BiSbSnTe4 [P2, no. 3] / DFT (PBE) / unit cell volume: 503.3 Å³ / number of formula units Z: 2
Au4BaCeGe4 [P4/mmm, no. 123] / r2SCAN meta-GGA / volume of the unit cell: 217.1 Å³ / number of atoms in the cell: 10
C2NaPdRb [P3m1, no. 156] / vdW-DF-cx / conventional cell volume: 115.7 Å³ / number of atoms in the cell: 5
Cu2Ir5 [Immm, no. 71] / DFT (PBEsol) / unit cell volume (14 atoms): 187.4 Å³
O3Te [P6322, no. 182] / r2SCAN meta-GGA / unit cell volume (8 atoms): 87.23 Å³
Nb2O10PTa [Pm, no. 6] / vdW-DF-C09 / unit-cell volume: 182.1 Å³ / number of formula units Z: 1
SnAl2HfO6 [P4/mmm] / DFT (PBE) / unit cell volume (Z = 1): 102.7 Å³
Hf2In3Mg [P2/m, no. 10] / optPBE-vdW / unit-cell volume: 131.2 Å³ / number of formula units Z: 1
N4Sc3Ti2 [C2/m, no. 12] / r2SCAN meta-GGA / volume of the unit cell (18 atoms): 214.0 Å³
CHfN3Zr3 [Amm2, no. 38] / DFT (PBE) / conventional cell volume (Z = 2): 196.3 Å³
NaAlS2 [P-3m1] / rSCAN / conventional cell volume: 71.67 Å³ / number of atoms in the cell: 4
Al2As2Ga3P3 [R3m, no. 160] / PET-OMAD-S (machine-learned potential) / unit cell volume (hexagonal axes): 636.8 Å³ / number of formula units Z: 3